| Formula | Theory | Result |
|---|---|---|
| GaAs with 2×10¹⁶ cm⁻³ Mg at +0.6% strain | VASP (r2SCAN) | binding energy 19.2 meV; rms radius 4.86 nm; freeze-out temperature 82.2 K |
| Si-doped InP (4×10¹³ cm⁻³) under +0.6% strain | VASP (r2SCAN) | binding energy 72.5 meV; rms radius 1.61 nm |